Simulation summary

We ran HSE06 on ThHBr$_{2}$ (R3m, rhombohedral) and found that its computed VBM–CBM gap is 0.0 eV.
When Sc$_{2}$Cu$_{11}$AuIn$_{2}$ (I4/mmm, tetragonal) is calculated with PET-OMat-S (machine-learned potential), the E$_{form}$ is -0.1 eV per atom.
When Na$_{2}$PdS$_{2}$ (Cmc2$_{1}$, orthorhombic) is calculated with r2SCAN, the average on-site force constant of Na is 33 N/m, the average on-site force constant of Pd is 196 N/m and the average on-site force constant of S is 118 N/m.
We ran r²SCAN+U+rVV10 on FrFeI$_{3}$ (C2/c, monoclinic) and found that its Fe-projected spin moment magnitude from a calculation with spin-orbit coupling is 3.63 μ_B.
When holes in Al4SiC4 (P63mc) is calculated with r²SCAN + SOC, the thermopower at 900 K for a doping level of 1e+18 cm⁻³ is 764 uV/K, the thermopower at 900 K for a doping level of 1e+19 cm⁻³ is 572 uV/K, the thermopower at 900 K for a doping level of 1e+20 cm⁻³ is 373 uV/K and the thermopower at 900 K for a doping level of 1e+21 cm⁻³ is 172 uV/K.
When Fr$_{2}$KAm$_{2}$Si$_{4}$O$_{14}$ (Cmmm, orthorhombic) is calculated with r2SCAN, the magnetization M is 0.4 μB per atom.
We ran SevenNet-l3i5 (machine-learned potential) on CuPdSn$_{8}$ (C222, orthorhombic) and found that its V/N is 25 Å³ per atom.
We ran r²SCAN with HSE06 band edges on a magnesium-for-yttrium substitution (MgY) in La$_{3}$YO$_{6}$ (Ia$\bar{3}$, cubic) (in the growth that favours it most) (remark: further charges may be stable) and found that its E$_{f}$(q = +1, E$_{F}$ = E$_{VBM}$) is 1.81 eV, its E$_{f}$(q = 0, E$_{F}$ = E$_{VBM}$) is 2.66 eV and its E$_{f}$(q = -1, E$_{F}$ = E$_{VBM}$) is 3.71 eV.
We ran r2SCAN on La$_{6}$SnO$_{12}$ (P$\bar{1}$, triclinic) and found that its elastic stiffness C44 is 57.1 GPa, its elastic stiffness C55 is 46.5 GPa, its elastic stiffness C66 is 51.1 GPa, its elastic stiffness C14 is 1.8 GPa, its elastic stiffness C15 is -8.6 GPa and its elastic stiffness C16 is 3.6 GPa.
When SrLa$_{2}$Re$_{4}$O$_{12}$ (Pm, monoclinic) is calculated with HSE06, the computed minimum direct energy gap is 2.58 eV, the calculated density is 8.83 g cm⁻³ and the formation energy ΔE$_{cp}$ relative to the most competing phases is 92 meV atom⁻¹.
When Zn$_{3}$BeSe$_{4}$ (I$\bar{4}$2m, tetragonal) is calculated with r2SCAN, the per-axis rms displacement of Zn atoms from equilibrium at 0 K is 0.047 Å, the per-axis rms displacement of Be atoms from equilibrium at 0 K is 0.070 Å and the per-axis rms displacement of Se atoms from equilibrium at 0 K is 0.041 Å.
When a carbon-for-silicon substitution neighboring a germanium-site vacancy (CSi–VGe) in zinc blende SiGe (an ordered alloy) is calculated with HSE06 (remark: C_Si–v_Ge(0) can rearrange into a lower defect; C_Si(0) can rearrange into a lower defect; v_Ge(0) can rearrange into a lower defect), the binding energy E$_{b}$ (positive means attraction) for (C$_{\mathrm{Si}}$–V$_{\mathrm{Ge}}$)$^{0}$ from C$_{\mathrm{Si}}^{0}$ + V$_{\mathrm{Ge}}^{0}$ is 0.27 eV.
When La$_{2}$Ni$_{8}$P (Amm2, orthorhombic) is calculated with r2SCAN, the magnetization M is 0.0 μB per atom.
When the Ti$_{3}$BeB$_{4}$C (130) surface (Amm2, orthorhombic) is calculated with r2SCAN, the surface energy is 3.1 J m⁻².
When Mg$_{3}$O(CO$_{3}$)$_{2}$ (I$\bar{4}$2m, tetragonal) is calculated with r2SCAN, the elastic stiffness C11 is 122 GPa, the elastic stiffness C12 is 64.8 GPa, the elastic stiffness C13 is 49.2 GPa, the elastic stiffness C33 is 129 GPa, the elastic stiffness C44 is 43.9 GPa and the elastic stiffness C66 is 40.3 GPa.
When the Cs$_{2}$AgNdCl$_{6}$ (111) surface (Fm$\bar{3}$m, cubic) is calculated with r²SCAN+rVV10 (remark: may be polar), the surface energy is 0.5 J m⁻².